First-principles data

Compound & Space group & Theory & Result \\
\hline
Sc6IrGa3 & P21/m & DFT (r2SCAN) & electrons per atom (filled shells, Ga 4p) 2.6; band centre from the Fermi level (filled shells, Ga 4p) -2.33 eV \\
hexagonal Y$_{3}$AgSnSe$_{7}$ & No. 173 & DFT (r2SCAN) & electrons per atom (filled shells, Se 4p) 4.7; band centre from the valence band top (filled shells, Se 4p) -2.29 eV \\